Simulation summary

At the r²SCAN level, TiAuGaAl in Pmmm, #47 shows a resistivity–mean free path product along the worst axis of 13.7 ×10⁻¹⁶ Ω m². At the r²SCAN level, Ba₂Ag₂Zn₃ in C2/m, #12 shows an unscreened Drude plasma energy of 3.48 eV, a minimum unscreened ħω_p over polarizations of 2.32 eV, a lowest plasmon energy of 8.15 eV, a localised surface plasmon Q factor (−ε1/ε2) for 633 nm light of 0.69, a solar-weighted absorptance of an optically thick sample of 37 % and a luminous transmittance T_lum for a 10 nm thin film of 40 %. According to GGA-PBEsol, TeSe3O in P1 (+2% biaxial strain in the (010) plane, other dimensions held) has a strain energy per atom of 1.966 meV atom⁻¹ and an average in-plane stress (tensile positive) of 0.592 GPa. According to r2SCAN+rVV10, C16H19NO in P-1 has an energy above the convex hull of 135 meV atom⁻¹, an atomization energy per atom of 4.85 eV/atom and a D_calc of 1.27 g/cm^3. At the r2SCAN+rVV10 level, the (101) surface of Ti₄CoSn in P4/mcc, #124 (film 4.0 angstroms in thickness) shows a mean density of states in a window of roughly ±0.2 eV centred on EF of 1.206 states/eV per atom. According to r²SCAN, CsCdTlCl₆ in P312, #149 has a lowest Γ-point phonon frequency excluding acoustic modes (imaginary reported as negative) of 44.63 cm-1. At the PBE0 level, an Al–Si defect pair (Al(Ge)–Si(Ge)) in α-quartz germanium dioxide in P3₁21, #152 shows a complex binding energy (positive if bound) for (Al(Ge)-Si(Ge)) (q = +1) from Al(Ge) (q = +1) + Si(Ge) (q = 0) of -0.01 eV, a complex binding energy (positive if bound) for (Al(Ge)-Si(Ge)) (q = 0) from Al(Ge) (q = 0) + Si(Ge) (q = 0) of 0.07 eV and a complex binding energy (positive if bound) for (Al(Ge)-Si(Ge)) (q = -1) from Al(Ge) (q = -1) + Si(Ge) (q = 0) of 0.02 eV. At the r²SCAN level, a neutral Ni vacancy defect (5-fold site) in Y₂Ni₃ZnGa₄ in P-4m2, #115 (30 atoms/cell) shows a mean radial displacement of the defect's first coordination shell (positive outward) of -0.063 angstrom and a displacement d_max of the most displaced host atom of 0.113 angstrom. At the MACE-MPA-0 (machine-learned potential) level, Zn₂GaGe in Pmma, #51 (remark: doubtful: it relaxed to a cell whose proportions differ from the given one's by over 8%) shows an average volume per atom of 17.7 Å³ per atom. According to r2SCAN + spin-orbit coupling, AgInSnS₄ in Imma, #74 (remark: The undoped crystal's own electrons and holes change the coefficient by 10 μV/K or more up to 10¹⁹ per cm³ at 900 K, and the second set's often at heavier doping and lower temperature too. Those values hang on the gap, and on giving electrons and holes the same relaxation time. r2SCAN usually makes a gap too narrow. HSE06 gives these bands a gap of 1.45 eV) has an intrinsic Seebeck coefficient at 600 K with DOS scattering of -704 μV/K and an intrinsic Seebeck coefficient at 900 K with DOS scattering of -440 μV/K. According to r²SCAN, Ba2YCu2InO7 in P4/mmm has an energy above the convex hull of 56 meV atom⁻¹, an atomization energy per atom of 5.14 eV/atom and a D_calc of 6.47 g/cm^3. According to r²SCAN, KCrP2S7 in C2 (remark: without LO-TO splitting) has a highest optical phonon frequency at Γ of 597 cm-1. According to r²SCAN, Ca₄Cu₅Sn₃ in Cm, #8 has an average volume per atom of 21.3 Å³ per atom. At the GGA-PBEsol level, Co₉Al in P4/m, #83 (compare: mixture) shows a GGA-PBEsol bandgap Eg of 0.00 eV. According to r2SCAN+rVV10, SrThP2S8 in P42/mbc has a calculated band gap Eg of 2.66 eV. At the r²SCAN level, CoPd₁₂Au₃ in P4/mmm, #123 shows a m(Co) of 2.35 Bohr magnetons. According to rVV10, C₁₈H₁₀Cl₂N₂ in P2₁/c, #14 has a hole effective mass mh* harmonically averaged over directions of 3.177 m0. At the r²SCAN level, Ba₂VSe₃F₂ in Pnma, #62 shows a magnetization M of 0.12 μ_B/atom. According to r²SCAN, La₇Ir₂Te₂ in Imm2, #44 has a Fermi-level density of states of 0.68 per eV per atom. According to r2SCAN+U+rVV10, Cr₂O₂BrF in Pmm2, #25 has a b-axis hole effective mass of 0.51 m0 and a hole effective mass along a of 6.3 m0. At the GGA-PBEsol level, HgSnBiP in I2₁2₁2₁, #24 shows a lowest Γ-point phonon frequency excluding acoustic modes (imaginary reported as negative) of 13.62 cm-1. At the HSE level, weberite-type Ag₂NiAlF₇ shows a maximum magnitude of the atomic-sphere moment μ(Ni) of 1.77 Bohr magnetons. According to HSE, Sr₂CoAuN in P4/mmm, #123 has a lowest Γ-point phonon frequency excluding acoustic modes (imaginary reported as negative) of 49.67 cm-1. According to vdW-DF-C09, Ag₂TiBr₆ in R-3, #148 has a calculated band gap Eg of 0.90 eV. According to r2SCAN with HSE06 band edges, F on O's site in Pb2(SO4)F2 in C2/c (site 8f at 0.09 0.36 0.29, in the growth that favours it most) has a formation energy at the VBM for charge state +1 of -1.31 eV and a formation energy at the VBM for charge state -1 of 3.09 eV. At the r²SCAN level, WPt₆Cu in P4/mmm, #123 shows an imaginary part of the dielectric constant due to interband transitions at 0.5 eV of 36, an imaginary part of the dielectric constant due to interband transitions at 0.75 eV of 54, an imaginary part of the dielectric constant due to interband transitions at 1 eV of 65, an imaginary part of the dielectric constant due to interband transitions at 1.25 eV of 63, an imaginary part of the dielectric constant due to interband transitions at 1.5 eV of 51 and an imaginary part of the dielectric constant due to interband transitions at 2 eV of 57. According to HSE, Ni₄PtSe₈ in C2/m, #12 has a calculated band gap Eg of 0.00 eV. At the r²SCAN level, Rb3Sc2CrS6 in C2/m shows an average partial charge on rubidium by Bader partitioning of 0.79 e, an average partial charge on scandium by Bader partitioning of 1.89 e, an average partial charge on chromium by Bader partitioning of 1.45 e and an average partial charge on sulfur by Bader partitioning of -1.27 e. At the GGA-PBEsol level, the (0001) surface of Cs3Sc8Zr3Se16 in R3m shows a surface energy per unit area of 0.27 J m-2. According to r2SCAN+rVV10, B₄NP₂As in Pm, #6 has a hole effective mass mh* harmonically averaged over directions of 0.304 m0. According to r²SCAN, Mn2CoSb in Imm2 has an average phonon frequency of the Mn atoms of 170 cm-1, an average phonon frequency of the Co atoms of 119 cm-1 and an average phonon frequency of the Sb atoms of 131 cm-1. According to r²SCAN, ScNi5B2 in Immm has an average Bader volume of Sc of 10.1 Å³, an average Bader volume of Ni of 11.2 Å³ and an average Bader volume of B of 8.5 Å³.